- CdSc2In (space group No. 12): r2SCAN volume of the conventional unit cell (Z = 2) 176.5 Å³
- BaSrHf2O6 (space group Cmmm): PBE volume of the unit cell 288.2 Å³, number of formula units Z 2
- Bi7AsS12 (space group No. 6): r2SCAN+D3(BJ) unit-cell volume 494.4 Å³, number of atoms in the cell 20
- LiNbIrAl (space group No. 216): PET-OMAD-S (machine-learned potential) unit cell volume (16 atoms) 229.4 Å³
- WV2MoO10 (space group No. 81): SevenNet-l3i5+D3(BJ) (machine-learned potential) (remark: doubtful: it relaxed to a cell whose proportions differ from the given one's by over 8%) unit cell volume 182.8 Å³, number of formula units Z 1, volume per atom 13.06 Å³
- red bronze KMo3O9 (space group C2/m): vdW-DF2 unit cell volume 758.7 Å³, number of atoms in the cell 52
- MgHg2Zn2S5 (space group No. 20): SOGGA unit cell volume (40 atoms) 880.6 Å³
- Hg5Se4Te (space group R3m): r2SCAN-L unit cell volume (hexagonal axes, 30 atoms) 949.5 Å³